First-principles data

In2Al2As3N (space group No. 156)
functional: DFT-PBEsol
unit-cell volume: 351.9 Å³
number of formula units Z: 2
volume per atom: 21.99 Å³

Pd4GeAs (space group No. 62)
functional: DFT (r2SCAN)
unit-cell volume: 368.4 Å³
number of atoms in the cell: 24

InGa5Sb6 (space group No. 156)
functional: MACE-MPA-0+D3(BJ) (machine-learned potential)
unit-cell volume: 355.4 Å³
number of atoms in the cell: 12
volume per atom: 29.62 Å³

HfVSe2Te2 (space group No. 156)
functional: rev-vdW-DF2
unit-cell volume: 298.0 Å³
number of atoms in the cell: 12

WPt8 (space group No. 139)
functional: GFN1-xTB (tight binding)
unit-cell volume: 309.0 Å³
number of formula units Z: 2
volume per atom: 17.16 Å³

MgO2 (space group Pbca)
functional: DFT (r2SCAN)
unit-cell volume (24 atoms): 228.0 Å³

LaVAl2 (space group No. 59)
functional: DFT (r2SCAN)
unit-cell volume (32 atoms): 709.4 Å³
volume per atom: 22.17 Å³

Y3CHSe2 (space group No. 160)
functional: DFT (r2SCAN)
unit-cell volume (hexagonal axes, Z = 3): 393.3 Å³

LaIn3 (space group No. 221)
functional: DFT-PBE
unit-cell volume: 109.1 Å³
number of atoms in the cell: 4

LaTc4Ge2 (space group Cmmm)
functional: DFT (r2SCAN)
unit-cell volume: 250.7 Å³
number of formula units Z: 2

CrSn2 (space group I4/mmm)
functional: DFT-PBEsol
unit-cell volume (Z = 2): 109.4 Å³

Ba3CdSn4O12 (space group No. 25)
functional: DFT-PBEsol
unit-cell volume (Z = 1): 275.4 Å³
volume per atom: 13.77 Å³

Ta2ZrV2N5 (space group No. 156)
functional: PET-OMAD-S (machine-learned potential)
unit-cell volume (Z = 1): 100.4 Å³

Ag4CuAl5 (space group No. 123)
functional: DFT-PBEsol
unit-cell volume: 156.2 Å³
number of atoms in the cell: 10

NaSr6Ni3O12 (space group No. 5)
functional: r2SCAN+U
unit-cell volume (44 atoms): 569.8 Å³
volume per atom: 12.95 Å³

Tl4BaV2O8 (space group No. 136)
functional: DFT (r2SCAN)
unit-cell volume (30 atoms): 590.1 Å³

LaScB12 (space group No. 123)
functional: DFT (r2SCAN)
unit-cell volume (14 atoms): 138.6 Å³

Cr3FeCo3B7 (space group No. 63)
functional: DFT-PBE
unit-cell volume (Z = 4): 464.2 Å³

Pd4Ag5 (space group No. 139)
functional: DFT (r2SCAN)
unit-cell volume (Z = 2): 290.2 Å³

half-Heusler NaZnSb (space group No. 216)
functional: DFT (r2SCAN)
unit-cell volume: 276.5 Å³
number of formula units Z: 4

Ca3Mg3Ge2O2 (space group No. 42)
functional: DFT (LDA)
unit-cell volume: 703.0 Å³
number of formula units Z: 4

Ti2TaWCo8 (space group No. 160)
functional: EAM (force field)
unit-cell volume (hexagonal axes): 467.8 Å³
number of formula units Z: 3

AuIn2 (space group I4/mcm)
functional: DFT (r2SCAN)
unit-cell volume: 267.5 Å³
number of atoms in the cell: 12
volume per atom: 22.29 Å³

ZrSnS4 (space group No. 10)
functional: PET-OMat-S+D3(BJ) (machine-learned potential)
unit-cell volume: 133.8 Å³
number of formula units Z: 1

YBi5Ti3MoO18 (space group No. 1)
functional: DFT (r2SCAN)
unit-cell volume (28 atoms): 362.6 Å³

TiNbN2 (space group No. 74)
functional: DFT-PBEsol
unit-cell volume: 317.4 Å³
number of formula units Z: 8

Hg2GaC (space group No. 14)
functional: DFT (r2SCAN)
unit-cell volume (Z = 8): 673.9 Å³
volume per atom: 21.06 Å³

ScWReO8 (space group No. 156)
functional: r2SCAN+rVV10
unit-cell volume: 172.0 Å³
number of formula units Z: 1

tetragonal WO3 (space group No. 130)
functional: DFT (r2SCAN)
unit-cell volume: 217.5 Å³
number of formula units Z: 4

Sc3Ir4Zn (space group P4/mmm)
functional: DFT (r2SCAN)
unit-cell volume: 126.2 Å³
number of atoms in the cell: 8

wurtzite SnC
functional: DFT-PBEsol
unit-cell volume: 65.17 Å³
number of formula units Z: 2

CsAlAsH (space group No. 156)
functional: DFT-PBEsol
unit-cell volume (Z = 1): 96.35 Å³
volume per atom: 24.09 Å³